Simulation summary

Crystal	Symmetry	Case	Functional	Deformation potential Ξ of the conduction band [eV]
PoSe2	No. 164	temperature: 300, bands: hse06, carriers: electrons, doping: 19	strained cells' levels (r2SCAN, without spin-orbit coupling)	5.2